DFT results

r2SCAN meta-GGA predicts that HoFeAl5 (space group P4/mmm) (remark: 4f moments left out) has a total spin moment of 0.00 μB per formula unit.
r2SCAN meta-GGA predicts that LaCoCuGe2 (space group I-4m2) has a magnetic moment of 1.76 μB/formula unit.
r2SCAN meta-GGA gives Sc4C3 (space group I-43d) a net moment of 0.00 μB per formula unit.
WC predicts that PdNi2 (space group Immm) has a magnetic moment of 1.66 μB per formula unit.
DFT-LDA gives V2MnBr6 (space group C2/m) (remark: not the ground state) a magnetic moment of 10.96 μB per formula unit.
RPBE predicts that La2FeAlO6 (space group C2/m) (remark: another spin order may be lower) has a total magnetic moment per formula unit of 5.0 μB.
r2SCAN+U predicts that CuCdO2 (space group P21/m) has a net magnetic moment per formula unit of 0.00 μB.
optB88-vdW predicts that nickel(II) hexachlorostannate(IV) (space group R-3) (remark: another spin order may be lower) has a magnetic moment per formula unit of 2.00 μB.
AM05 predicts that Sb2TaOsO8 (space group I-4) (remark: another spin order may be lower) has a total magnetic moment per formula unit of 0.74 μB.
r2SCAN meta-GGA gives ZnAlSbTe (space group Pmn21) a total magnetic moment of 0.00 μB/formula unit.
r2SCAN meta-GGA gives Sr4Rh3O10 (space group I4/mmm) a magnetic moment of 3.33 μB/formula unit.
r2SCAN+U gives manganese(II) metavanadate (space group C2) a net magnetic moment of 0.00 μB/formula unit.